Calculated properties

Pnnm Pd2B(110) on P212121 KAs(001) | r2SCAN+rVV10 with HSE06 band edges (remark: this method failed a lab check: a barrier's change between two metals on one substrate) | electron barrier 0.82 eV | hole barrier 0.53 eV
Gd2BiO2 (space group I4/mmm) | HSE06 hybrid DFT | computed band gap 0.00 eV
PtC10N2H8Cl4 (space group P-1) | r2SCAN+rVV10 | mean electron effective mass 1.80 m_e
MoAl2O6 (space group P42/mnm) | r2SCAN + spin-orbit coupling (remark: The undoped crystal's own electrons and holes change the coefficient by 10 μV/K or more up to 10¹⁸ per cm³ at 900 K, and the second set's often at heavier doping and lower temperature too. Those values hang on the gap, and on giving electrons and holes the same relaxation time. r2SCAN usually makes a gap too narrow. HSE06 gives these bands a gap of 2.21 eV) | undoped carriers of each sign (600 K) 1e+15 per cm³ | undoped carriers of each sign (900 K) 1e+17 per cm³
Ag(111) on top of Mo2N(001) | r2SCAN+rVV10 | work of separation 2.22 J/m² | work of adhesion (at most twice the metal's surface energy) 2.22 J/m² | contact angle 37.8 degrees | spacing 2.39 Å
Pb(111) on top of YVO4(100) | r2SCAN+rVV10 (remark: this method failed a lab check: a work of adhesion's change between two substrates) | work of separation 0.42 J/m² | work of adhesion (at most twice the metal's surface energy) 0.42 J/m² | contact angle 95 degrees
PrInO3 (space group Pnma), interstitial Pr | HSE06 hybrid DFT (remark: further charges may be stable; 4f levels left out) | transition level above valence band (+2/+1) 2.94 eV | transition level below conduction band (+2/+1) 1.26 eV | transition level above valence band (+1/0) 4.19 eV | transition level below conduction band (+1/0) 0.01 eV
ScAm3O6 (space group R-3) | HSE06 hybrid DFT | computed least direct gap 2.63 eV
4H-SiC–amorphous B0.6Mg0.4O1.3 interface | r2SCAN with hybrid band edges (remark: a learned potential made the glass; this method failed a lab check: barrier for electrons) | electron barrier 1.916 eV
Ag3BaSi (space group R3m) | HSE06 hybrid DFT (remark: without LO-TO splitting) | highest zone-center phonon frequency 277 cm-1
ordered AlP0.2Sb0.8 (space group R3m), (11-20) slab, 8.5 Å thin film | HISS | surface electron affinity 4.02 eV
Nb5Ta6Ti (space group Immm) | r2SCAN meta-GGA | mean Bader basin volume (Ti) 11.4 Å³ | mean Bader basin volume (Ta) 19.2 Å³ | mean Bader basin volume (Nb) 17.7 Å³